Calculated properties

Task: estimate the DFT (r2SCAN) result for BaAg2Ga2 (#129).
Answer: D(E_F) 0.62 per eV per atom

Q: What does DFT (r2SCAN) give for MgCN2 (magnesium carbodiimide) (#166)?
A: The relative energy vs. the P63/mmc polymorph is -0.76 meV/atom.

Q: What does DFT (r2SCAN) give for Mo2CoRh (#47)?
A: The Mo 4d PDOS at E_F (states/eV/Mo atom) is 0.54, the Co 3d PDOS at E_F (states/eV/Co atom) is 0.47 and the Rh 4d PDOS at E_F (states/eV/Rh atom) is 0.30.

Q: What does MACE-MPA-0 (machine-learned potential) give for Cu6Sn (#166)?
A: The ΔH_f is 0.0 eV atom⁻¹.

Q: What does r²SCAN+rVV10 give for BaSrZnP2 (Cmc21) (at 600 K)?
A: The cutoff frequency for 50% of the phonon heat transport is 42 cm-1 and the cutoff frequency for 90% of the phonon heat transport is 130 cm-1.

Q: What does r²SCAN+rVV10 give for AgMgGaTe3 (Cm)?
A: The effective electron mass in the b direction is 0.13 m_e, the electron effective mass at 5° from the normal to the ab plane is 0.28 m_e and the electron effective mass in a direction tilted 5 degrees from the a axis is 0.38 m_e.

Q: What does DFT-PBEsol give for Pb5Se4Te (C2/m) (+0.75% uniaxial strain along [001]) (remark: without LO-TO splitting)?
A: The ω_max(Γ) is 134 cm-1.

Q: What does r²SCAN+rVV10 give for YbTe (ytterbium monotelluride) (#225)?
A: The λ at the reflectance dip is 610 nm and the reflectance at the dip minimum is 19 %.